Computed values

UZrRh6 (space group P4/mmm) by DFT (r2SCAN) → unscreened plasma energy of free electrons 4.82 eV, least unscreened plasma energy over polarisations 4.45 eV, lowest plasmon 10.70 eV, plasmonic quality −ε1/ε2 at 633 nm 0.00, sunlight absorbed by an opaque piece 40 %, daylight through a 10 nm film 23 %
LaNi2PtB (space group Imma) by DFT (r2SCAN) → unscreened plasma energy of free electrons 2.14 eV, least unscreened plasma energy over polarisations 1.94 eV, lowest plasmon 10.16 eV, plasmonic quality −ε1/ε2 at 633 nm 0.08, sunlight absorbed by an opaque piece 43 %, daylight through a 10 nm film 25 %
CrMn₂CoN (space group P4/mmm, No. 123) by DFT (r2SCAN) → unscreened plasma energy of free electrons 3.50 eV, least unscreened plasma energy over polarisations 2.84 eV, lowest plasmon 12.33 eV, sunlight absorbed by an opaque piece 50 %, daylight through a 10 nm film 25 %, width of hyperbolic range 0.00 eV
Gd₃Zn₁₁ (space group Immm, No. 71) by DFT (r2SCAN) → unscreened plasma energy of free electrons 3.81 eV, least unscreened plasma energy over polarisations 3.53 eV, lowest plasmon 13.23 eV, plasmonic quality −ε1/ε2 at 633 nm 0.25, sunlight absorbed by an opaque piece 37 %, daylight through a 10 nm film 22 %
SrMgAg2Al2 (space group P-3m1) by DFT (r2SCAN) → unscreened plasma energy of free electrons 5.40 eV, least unscreened plasma energy over polarisations 2.08 eV, lowest plasmon 10.43 eV, plasmonic quality −ε1/ε2 at 633 nm 0.29, sunlight absorbed by an opaque piece 35 %, daylight through a 10 nm film 24 %
MgFeRh4Ga2 (space group P4/mmm) by DFT (r2SCAN) → unscreened plasma energy of free electrons 4.12 eV, least unscreened plasma energy over polarisations 3.63 eV, lowest plasmon 18.84 eV, sunlight absorbed by an opaque piece 45 %, daylight through a 10 nm film 19 %, width of hyperbolic range 0.00 eV
Hf₂ZrNi (space group P4/mmm, No. 123) by DFT (r2SCAN) → unscreened plasma energy of free electrons 4.03 eV, least unscreened plasma energy over polarisations 3.83 eV, lowest plasmon 9.38 eV, plasmonic quality −ε1/ε2 at 633 nm 0.29, sunlight absorbed by an opaque piece 36 %, daylight through a 10 nm film 23 %
Ba₂Pt₄CuGa₃ (space group P-4m2, No. 115) by DFT (r2SCAN) → unscreened plasma energy of free electrons 4.34 eV, least unscreened plasma energy over polarisations 2.80 eV, lowest plasmon 11.85 eV, plasmonic quality −ε1/ε2 at 633 nm 0.28, sunlight absorbed by an opaque piece 39 %, daylight through a 10 nm film 34 %
Ni₂PdAl₂ (space group P4/mbm, No. 127) by DFT (r2SCAN) → unscreened plasma energy of free electrons 5.32 eV, least unscreened plasma energy over polarisations 4.83 eV, lowest plasmon 16.65 eV, plasmonic quality −ε1/ε2 at 633 nm 0.32, sunlight absorbed by an opaque piece 39 %, daylight through a 10 nm film 30 %
Zr₄Si₃Sb₅ (space group P-4m2, No. 115) by DFT (r2SCAN) → unscreened plasma energy of free electrons 3.81 eV, least unscreened plasma energy over polarisations 1.81 eV, lowest plasmon 17.29 eV, sunlight absorbed by an opaque piece 49 %, daylight through a 10 nm film 17 %, width of hyperbolic range 0.00 eV
La₂ZnAl (space group Fm-3m, No. 225) by DFT (r2SCAN) → unscreened plasma energy of free electrons 3.09 eV, lowest plasmon 11.83 eV, plasmonic quality −ε1/ε2 at 633 nm 0.06, sunlight absorbed by an opaque piece 39 %, daylight through a 10 nm film 18 %, mean interband ε2 from 800 to 2500 nm 37
Y₆InGe₂Se₃ (space group C2/m, No. 12) by r2SCAN+rVV10 → unscreened plasma energy of free electrons 2.08 eV, least unscreened plasma energy over polarisations 1.60 eV, lowest plasmon 15.39 eV, sunlight absorbed by an opaque piece 57 %, daylight through a 10 nm film 42 %, width of hyperbolic range 0.00 eV
CaLa2Zn8 (space group Immm) by DFT (r2SCAN) → unscreened plasma energy of free electrons 2.96 eV, least unscreened plasma energy over polarisations 2.61 eV, lowest plasmon 12.19 eV, plasmonic quality −ε1/ε2 at 633 nm 0.44, sunlight absorbed by an opaque piece 35 %, daylight through a 10 nm film 26 %
Mg₈Zn₂Ga₃ (space group Cmmm, No. 65) by DFT (r2SCAN) → unscreened plasma energy of free electrons 4.99 eV, least unscreened plasma energy over polarisations 4.42 eV, lowest plasmon 11.83 eV, plasmonic quality −ε1/ε2 at 633 nm 0.75, sunlight absorbed by an opaque piece 26 %, daylight through a 10 nm film 20 %
Zr4In3 (space group P6/mmm) by DFT (r2SCAN) → unscreened plasma energy of free electrons 3.80 eV, least unscreened plasma energy over polarisations 3.02 eV, lowest plasmon 14.59 eV, plasmonic quality −ε1/ε2 at 633 nm 0.03, sunlight absorbed by an opaque piece 43 %, daylight through a 10 nm film 24 %
SrYBi₂ (space group R-3m, No. 166) by r2SCAN+rVV10 → unscreened plasma energy of free electrons 3.16 eV, least unscreened plasma energy over polarisations 2.45 eV, lowest plasmon 12.53 eV, sunlight absorbed by an opaque piece 60 %, daylight through a 10 nm film 51 %, width of hyperbolic range 0.00 eV
Pd₈Ge₂As (space group C2/m, No. 12) by DFT (r2SCAN) → unscreened plasma energy of free electrons 4.60 eV, least unscreened plasma energy over polarisations 3.52 eV, plasmonic quality −ε1/ε2 at 633 nm 0.05, sunlight absorbed by an opaque piece 42 %, daylight through a 10 nm film 25 %, width of hyperbolic range 0.00 eV
Rh2GeP (space group P21/c) by DFT (r2SCAN) → unscreened plasma energy of free electrons 2.85 eV, least unscreened plasma energy over polarisations 2.16 eV, lowest plasmon 20.60 eV, sunlight absorbed by an opaque piece 51 %, daylight through a 10 nm film 19 %, width of hyperbolic range 0.00 eV
TaMnRuIr (space group F-43m) by DFT (r2SCAN) → unscreened plasma energy of free electrons 3.00 eV, lowest plasmon 16.14 eV, sunlight absorbed by an opaque piece 46 %, daylight through a 10 nm film 15 %, mean interband ε2 from 800 to 2500 nm 31
Tb₃Au₃Ga₈ (space group Immm, No. 71) by DFT (r2SCAN) → unscreened plasma energy of free electrons 2.92 eV, least unscreened plasma energy over polarisations 2.60 eV, lowest plasmon 14.12 eV, sunlight absorbed by an opaque piece 38 %, daylight through a 10 nm film 13 %, width of hyperbolic range 0.00 eV
Zr₃N₂ (space group R-3c, No. 167) by DFT (r2SCAN) → unscreened plasma energy of free electrons 3.07 eV, least unscreened plasma energy over polarisations 2.69 eV, lowest plasmon 13.64 eV, sunlight absorbed by an opaque piece 49 %, daylight through a 10 nm film 38 %, width of hyperbolic range 0.00 eV
Sr₂MgZn₃Ga₄ (space group P-4m2, No. 115) by DFT (r2SCAN) → unscreened plasma energy of free electrons 5.64 eV, least unscreened plasma energy over polarisations 5.32 eV, lowest plasmon 12.20 eV, plasmonic quality −ε1/ε2 at 633 nm 0.33, sunlight absorbed by an opaque piece 36 %, daylight through a 10 nm film 28 %
CaPt₂Al₂ (space group I4/mmm, No. 139) by DFT (r2SCAN) → unscreened plasma energy of free electrons 6.04 eV, least unscreened plasma energy over polarisations 4.89 eV, lowest plasmon 14.41 eV, plasmonic quality −ε1/ε2 at 633 nm 1.2, sunlight absorbed by an opaque piece 28 %, daylight through a 10 nm film 36 %
Sc₅ZrPd₄ (space group P4/mmm, No. 123) by DFT (r2SCAN) → unscreened plasma energy of free electrons 4.79 eV, least unscreened plasma energy over polarisations 3.06 eV, lowest plasmon 11.30 eV, plasmonic quality −ε1/ε2 at 633 nm 0.66, sunlight absorbed by an opaque piece 37 %, daylight through a 10 nm film 45 %